Simulation summary

* orthorhombic LaLiO₂ (Pca2₁, no. 29): DFT-r2SCAN volume of the conventional unit cell (Z = 4) 207.4 Å³
* monoclinic Zr₃Sc₂N₄ (C2/m, no. 12): DFT-r2SCAN unit cell volume (Z = 2) 237.4 Å³
* rhombohedral ThNF (thorium nitride fluoride) (R3̄m, no. 166): optPBE-vdW volume of the conventional unit cell (hexagonal axes) 288.2 Å³, number of formula units Z 6
* VWCr2 (Fm-3m): DFT-r2SCAN unit cell volume 210.7 Å³, number of atoms in the cell 16, volume per atom 13.17 Å³
* orthorhombic BeSiN₂ (beryllium silicon nitride) (Pca2₁, no. 29): DFT-HSE06 cell volume (32 atoms) 264.6 Å³
* cubic Sn₃In (Fm3̄m, no. 225): PBE+D3 (remark: doubtful: the k-mesh, or the interpolation on it, may be too coarse) volume of the conventional unit cell (16 atoms) 446.1 Å³, volume per atom 27.88 Å³
* triclinic GaAg₂BSSe₃ (P1, no. 1): DFT-r2SCAN unit cell volume 168.1 Å³, number of atoms in the cell 8
* orthorhombic BaO₂ (barium peroxide) (Immm, no. 71): DFT-HSE06 unit-cell volume 109.7 Å³, number of atoms in the cell 6
* half-Heusler PdMnSb (F4̄3m, no. 216): DFT-r2SCAN cell volume V (Z = 4) 239.0 Å³, volume per atom 19.92 Å³
* monoclinic PbCa₂F₈ (C2/m, no. 12): DFT-r2SCAN unit cell volume 315.7 Å³, number of formula units Z 2
* CsPaI6 (I41): DFT-PBE cell volume V (Z = 4) 2487 Å³, volume per atom 77.72 Å³
* Sc2YAlO6 (P-6m2): DFT-r2SCAN cell volume 123.2 Å³, number of formula units Z 1